With PBEsol+DMFT, we obtain for Ta₄NbVN₆ (tantalum niobium vanadium nitride) (space group P6̄, No. 174) an electronic specific heat coefficient Cel/T of 4.40 mJ/(mol K²). Calculations on V₉GaGe₂ (vanadium gallium germanide) (space group Pmmm, No. 47) with r²SCAN yield an energy above the hull (EAH) of 17 meV/atom, an atomisation energy per atom of 4.72 eV atom⁻¹, a Fermi-level density of states of 1.24 per eV per atom, a bare electronic specific heat coefficient γ of 35.2 mJ/(mol K²) and a ρ_calc of 6.93 g/cc. With r²SCAN, we obtain for the Ba-Ag-In compound Ba₄AgIn₃ (space group P4/mmm, No. 123) an energy above the hull (EAH) of 56 meV/atom, an atomisation energy per atom of 2.72 eV atom⁻¹, a Fermi-level density of states of 0.71 per eV per atom, a bare electronic specific heat coefficient γ of 13.44 mJ/(mol K²) and a ρ_calc of 5.52 g/cc. With PBEsol+DMFT, we obtain for WVC2 (space group Amm2) an electronic specific heat coefficient Cel/T of 10.068 mJ/(mol K²).